First-principles data

## tetragonal Ti₂SnSrO₆ [P4/mmm]
CHGNet 0.3.0 (machine-learned potential) results
volume of the unit cell: 122.8 Å³
number of formula units Z: 1

## monoclinic In₂BaO₄ [P2₁/c]
vdW-DF-cx results
volume of the conventional unit cell: 826.0 Å³
number of formula units Z: 8
volume per atom: 14.75 Å³

## Y6SbP3S2 [C2/m]
r²SCAN results
volume of the unit cell: 564.5 Å³
number of formula units Z: 2

## GeSi3 [P-4m2]
r²SCAN results
volume of the conventional unit cell (4 atoms): 82.75 Å³

## tetragonal copper manganese arsenide
r²SCAN results
conventional cell volume (Z = 2): 90.66 Å³

## trigonal VTaN₂ [P321]
HSEsol+SOC results
unit cell volume: 120.5 Å³
number of formula units Z: 3

## triclinic GaInZnSe₂STe [P1]
PET-MAD-S 1.6 (machine-learned potential) results
unit cell volume (Z = 1): 188.2 Å³

## cubic S (sulphur) [Pm-3m]
r²SCAN results
unit cell volume (1 atom): 16.97 Å³

## In2Ga2AlP5 [I-4m2]
PET-OMAD-S (machine-learned potential) results
conventional cell volume (20 atoms): 443.7 Å³

## tetragonal AlAg₈ [I4/mmm]
GFN1-xTB (tight binding) results
cell volume: 334.0 Å³
number of formula units Z: 2

## defect chalcopyrite zinc selenogallate
PW91 results
conventional cell volume (14 atoms): 348.9 Å³

## orthorhombic VFeAs₂ [Pmn2₁]
GGA-PBEsol results
cell volume: 113.5 Å³
number of formula units Z: 2

## hexagonal Nb₈CoN₉ [P-6m2]
GGA-PBEsol results
unit cell volume (Z = 1): 198.2 Å³
volume per atom: 11.01 Å³

## hexagonal Sn₂GaY₆ [P-62m]
SevenNet-l3i5 (machine-learned potential) results
unit cell volume (Z = 1): 255.8 Å³

## orthorhombic Ta₆ScGe [Cmcm]
r²SCAN results
volume of the conventional unit cell (160 atoms): 2942 Å³

## tetragonal V₂MnF₆ [P4₂/mnm]
r²SCAN+U results
unit cell volume: 229.0 Å³
number of formula units Z: 2